Simulation summary

formula; space group; theory; result
SrNiN3; C2/m, No. 12; DFT (r2SCAN); "nearest neighbours (N–N) 1.15 Å; nearest neighbours (Ni–N) 1.68 Å; nearest neighbours (Sr–N) 2.50 Å"
Rb2LiFeH6; P-3m1, No. 164; DFT (r2SCAN); "nearest neighbours (Fe–H) 1.61 Å; nearest neighbours (Li–H) 1.93 Å; nearest neighbours (Rb–H) 2.97 Å"
LaSe2; P21/c, No. 14; r2SCAN+rVV10; "nearest neighbours (Se–Se) 2.48 Å; nearest neighbours (La–Se) 3.02 Å"
Cu3S2; Cm, No. 8; DFT (r2SCAN); nearest neighbours (Cu–S) 2.23 Å